Computed values

At the HSE06 level, TiGaAl in P4/nmm (remark: doubtful: it includes the strain energy of another functional's geometry) shows a formation enthalpy of -0.35 eV atom⁻¹.
According to r2SCAN, the La₂In₃Sn₃ (010) surface in Pmmm has a surface energy of 0.76 J/m².
According to LDA, Al2SbAs in P-6m2 (1 + 1 superlattice) has a DOS within ~0.4 eV of EF of 0.361 states/eV per atom.
At the r2SCAN level, BaAlSi₄O₃N₅ in Cmc2₁ shows a bulk modulus B of 149 GPa.
According to PBE0, the point defect In_Sn in cassiterite (tin dioxide) has an ε(0/+) − Ev of 0.66 eV and an ε(-/0) − Ev of 0.92 eV.
At the r2SCAN level, LaCdSnH in P4/nmm shows a Vzz(La) of 5.59 ×10²¹ V/m², a lanthanum electric field gradient (EFG) asymmetry parameter of 0.00, an unsigned quadrupole coupling constant (QCC) of La of 27.9 MHz, a highest nuclear quadrupole resonance frequency of lanthanum of 5.97 MHz, a Vzz(Cd) of -4.61 ×10²¹ V/m² and a cadmium electric field gradient (EFG) asymmetry parameter of 0.00.
According to GW (G0W0@r2SCAN), ZrTi₂O₆ in Cm has a calculated electronic band gap of 4.95 eV.
At the r2SCAN+rVV10 level, VTeI in P2₁/m shows a V 3d PDOS per atom integrated over occupied states of 3.8, a V 3d-band center vs. VBM (occupied states) of -1.54 eV, a Te 5s PDOS per atom integrated over occupied states of 1.8, a Te 5s-band center vs. VBM (occupied states) of -10.88 eV, a Te 5p PDOS per atom integrated over occupied states of 4.4 and a Te 5p-band center vs. VBM (occupied states) of -2.39 eV.
According to r2SCAN+rVV10 with HSE06 band edges, the point defect F_As in cubic indium arsenide in F4̄3m (Δμ at the growth limit of lowest defect ΔHf) (remark: further charges may be stable) has a defect formation energy at mid-gap of 1.30 eV.
According to HSE06+SOC, electrons in the conduction band of platinum diarsenide (PtAs₂) in Pa3̄ has a 600 K Seebeck coefficient when doped to 1e+18 carriers per cubic centimeter of -451 μV/K, a 600 K Seebeck coefficient when doped to 1e+19 carriers per cubic centimeter of -267 μV/K, a 600 K Seebeck coefficient when doped to 1e+20 carriers per cubic centimeter of -122 μV/K and a 600 K Seebeck coefficient when doped to 1e+21 carriers per cubic centimeter of -74 μV/K.
At the r2SCAN+rVV10 level, LuNbO₄(110) (C2/c) covered by TiRe(100) (Pm3̄m) (remark: this method failed a lab check: work of separation) shows a work of separation per unit area of 1.58 J/m².
At the DSH level, the neutral point defect V_Cu in CuAuF₅ in C2/c (calculated in a cell of 28 atoms) (remark: doubtful) shows a calculated largest Eg near the Fermi energy of 2.619 eV.
According to the study of a defect (r2SCAN, along one configuration coordinate), the point defect Co_Ge in α-germanium nitride has a defect luminescence FWHM at 300 K of 0.45 eV and a Huang-Rhys factor of the defect of 4.7.
According to r2SCAN, the (10-2) surface of AgPtO2 in P2/m has a surface energy of 1.08 J/m².
At the r2SCAN level, Zr2CuIn3 in Cm shows a reflectivity at 450 nm of 47 %, a reflectivity at 550 nm of 45 %, a reflectivity at 633 nm of 47 % and a reflectivity at 650 nm of 47 %.
According to r2SCAN, NaTbO₂ in I4₁/amd has a Tb 5d PDOS per atom integrated over occupied states of 1.3, a Tb 5d-band center vs. VBM (occupied states) of -1.79 eV, an O 2p PDOS per atom integrated over occupied states of 5.0 and an O 2p-band center vs. VBM (occupied states) of -1.20 eV.